{"formula": "CaLaAl3O7", "sg": "P2_1", "case": "CB electrons", "xc": "HSE06 + SOC", "(S²σ/τ)_max at room temperature [×10¹⁰ W/(m K² s)]": 3.0, "(S²σ/τ)_max at T = 600 K [×10¹⁰ W/(m K² s)]": 7.8, "(S²σ/τ)_max at T = 900 K [×10¹⁰ W/(m K² s)]": 13}
{"formula": "NbMoSi4", "sg": "C2/m", "xc": "GGA-PBEsol", "Debye temperature from elastic constants [K]": 695.5}
{"formula": "InAl2NP2", "sg": "Imm2", "case": "at 4 GPa", "xc": "GGA-PBEsol", "computed Eg [eV]": 1.0}
{"formula": "V4GeC2Sb", "sg": "P-6m2", "xc": "r2SCAN meta-GGA", "electric field gradient (EFG) Vzz at antimony nuclei [×10²¹ V/m²]": -25.4, "asymmetry parameter of the electric field gradient at Sb": 0.00, "Sb quadrupolar coupling constant CQ (absolute value) [MHz]": 333, "highest Sb NQR frequency [MHz]": 100}
{"formula": "Ni2AuTe3", "sg": "P-3m1", "xc": "r2SCAN meta-GGA", "spectral reflectance R(λ) at 450 nm [%]": 57, "spectral reflectance R(λ) at 550 nm [%]": 60, "spectral reflectance R(λ) at 633 nm [%]": 63, "spectral reflectance R(λ) at 650 nm [%]": 63}
{"formula": "cubic PbF2 (110)", "case": "outermost layer PbF2, subsurface PbF2, from the bulk band edges", "xc": "r2SCAN meta-GGA", "surface ionisation energy [eV]": 6.5}
{"formula": "Mg7FeSi4O16", "sg": "P-1", "xc": "r2SCAN+U shifted to the HSE06 gap", "n(0)": 1.66, "electronic part of the relative permittivity (εel)": 2.77, "refractive index at a wavelength of 589 nm": 1.68, "birefringence Δn at long wavelengths": 0.029, "589 nm birefringence": 0.030, "Abbe number": 66, "experiment": "Mg1.750Fe0.250SiO4 (alloy, olivine, Pnma): refractive index = 1.6921 (single crystal, at 589 nm, greatest principal value, natural crystal, Fe includes minor Mn, Abbe crystal refractometer)"}
{"formula": "Cs2ScU3O12", "sg": "R-3m", "xc": "r2SCAN meta-GGA", "interband ε2 at 0.5 eV": 1.9, "interband ε2 at 0.75 eV": 1.0, "interband ε2 at 1 eV": 0.44, "interband ε2 at 1.25 eV": 0.30, "interband ε2 at 1.5 eV": 0.41, "interband ε2 at 2 eV": 0.63}
{"formula": "cubic Y2O3", "sg": "Ia-3", "case": "vacancy of O next to interstitial H", "xc": "PBE0", "trap level Et − Ev (−1/−2) [eV]": 5.98}
{"formula": "Ba2Pt3AuSn4", "sg": "P-4m2", "xc": "r2SCAN meta-GGA", "perceptual lightness L*": 83, "colour parameter a*": -1, "CIELAB b* (+ yellow, − blue)": 14, "CIELAB chroma": 15}
{"formula": "TiRuAgAl", "sg": "I-4m2", "case": "neutral Ag-on-Ti antisite, 36-atom cell, from the pure elements", "xc": "r2SCAN+SOC", "energy of formation [eV]": 0.6}
{"formula": "Sr2Pd3P3", "sg": "Immm", "xc": "r2SCAN + SOC", "remark": "The undoped crystal's own electrons and holes change the coefficient by 10 μV/K or more up to 10²¹ per cm³ at 300 K, up to 10²¹ at 600 K and up to 10²¹ at 900 K, and the second set's often at heavier doping and lower temperature too. Those values, of which some even have their sign reversed, hang on the overlap, and on giving electrons and holes the same relaxation time. r2SCAN can close a real gap", "intrinsic σ/τ at room temperature [×10¹⁸ per Ω m s]": 180, "intrinsic σ/τ at 600 K [×10¹⁸ per Ω m s]": 180, "intrinsic σ/τ at 900 K [×10¹⁸ per Ω m s]": 180}
{"formula": "brannerite-type MgV2O6 (20-1)", "xc": "r2SCAN meta-GGA", "E_surf [J/m²]": 0.8}
{"formula": "SrAg", "sg": "Cmcm", "xc": "r2SCAN meta-GGA", "elastic modulus c11 [GPa]": 42.3, "elastic modulus c12 [GPa]": 20.2, "elastic modulus c13 [GPa]": 24.9, "elastic modulus c22 [GPa]": 44.5, "elastic modulus c23 [GPa]": 23.4, "elastic modulus c33 [GPa]": 50.3}
{"formula": "Ba2HfTiO6", "sg": "Fm-3m", "xc": "HSE06, of the electrons alone, at long wavelengths", "double refraction": 0.000, "optical refractive index": 2.159}
{"formula": "La3RhIn3Sn2", "sg": "P-62m", "xc": "r2SCAN meta-GGA", "Fermi-level DOS including spin-orbit effects [per eV per atom]": 0.39}
{"formula": "glassy SiB0.63C0.222 (2.315 g/cm3)", "xc": "r2SCAN+rVV10", "remark": "a learned potential made the glass", "pressure [GPa]": -4.5}
{"formula": "Pt(SO4)2", "sg": "C2/m", "xc": "r2SCAN+rVV10", "computed direct band gap [eV]": 2.43}
{"formula": "Cs2MgS2", "sg": "Ibam", "xc": "r2SCAN+rVV10 shifted to the HSE06 gap", "direct absorption onset at α = 1 μm⁻¹ [eV]": 4.29, "computed onset–gap separation (E_onset − E_gap) [eV]": 0.44, "direct absorption onset at α = 10 μm⁻¹ [eV]": 4.93, "direct-transition absorption coefficient α(589 nm) [per μm]": 0.00, "maximum theoretical PV efficiency for a 0.5-micrometer-thick absorber (direct absorption only) [%]": 0.0}
{"formula": "UHSBr", "sg": "R3m", "xc": "r2SCAN+rVV10", "effective mass of electrons [mₑ]": 6.10}
{"formula": "KPbCoBr5", "sg": "C2/c", "xc": "r2SCAN+U+rVV10", "hole eff. mass (6° from c) [mₑ]": 0.82, "mh* (∥ b) [mₑ]": 5.3, "hole effective mass at 6° from the normal to the bc plane [mₑ]": 13}
{"formula": "RhAu3Zn4", "sg": "P4/mmm", "xc": "r2SCAN meta-GGA", "average imaginary part of the interband relative permittivity (800–2500 nm)": 44}
{"formula": "TiCoIrAl", "sg": "F-43m", "xc": "r2SCAN meta-GGA", "shear modulus G [GPa]": 108, "Young's modulus of elasticity [GPa]": 276, "lateral contraction ratio ν": 0.28, "ρ_calc [g/cc]": 10.1, "hydrostatic bulk modulus [GPa]": 210, "universal elastic anisotropy (AU)": 0.45}
{"formula": "maghrebite (MgAl2(AsO4)2(OH)2·8H2O)", "xc": "r2SCAN meta-GGA", "mean Bader atomic volume of magnesium [Å3]": 4.7, "mean Bader atomic volume of aluminum [Å3]": 3.2, "mean Bader atomic volume of hydrogen [Å3]": 1.8, "mean Bader atomic volume of arsenic [Å3]": 7.6, "mean Bader atomic volume of oxygen [Å3]": 16.0}